First-principles data

compound; space group; case; functional; remark; E_f [eV/atom]; lab value
LaYIO₆Cl; P2/c; -; DFT (r2SCAN); -; -2.15; -
NaNiSn; P2₁/c; -; DFT (r2SCAN); -; -0.01; -
Li₄Rh₉Zn₃Ga₂; P3̄m1; -; DFT (r2SCAN); -; -0.38; -
PbInNbS2; Amm2; -; DFT (r2SCAN); -; -0.82; -
LaEuHf₃N₅; R3m; -; DFT (r2SCAN); -; -1.81; -
Tl₃AsTe₃; R3m; -; DFT (r2SCAN); -; -0.24; -
CaLa2Cu2O6; I4/mmm; -; DFT (r2SCAN); -; -2.55; -
HfZr₃O₈; C2/m; -; DFT-PBE; doubtful: it includes the strain energy of another functional's geometry; -3.44; -
Lu₃Th; Pm3̄m; -; DFT (r2SCAN); -; 0.05; -
W2MoReS8; Pmm2; -; r2SCAN+rVV10; -; -0.85; -
LiReIr₄Zn₂; P6̄m2; no spin; DFT (r2SCAN); -; -0.20; -
AlB2-type TiB2; P6/mmm; no spin; DFT (r2SCAN); -; -1.11; TiB2 (P6/mmm): formation enthalpy = -328 kJ/mol (298 K, calorimetry)
Fe3Cr7O16; P1; -; hybrid DFT (HSE06); -; -2.04; -
TmNi₄In; F4̄3m; -; DFT-PBE; -; -0.41; -
SrAl₄; I4/mmm; -; DFT-PBEsol; -; -0.22; -
alpha-bismuth telluride; -; atomically thin sheet, 1 layer; PBE+D3(BJ); -; -0.14; -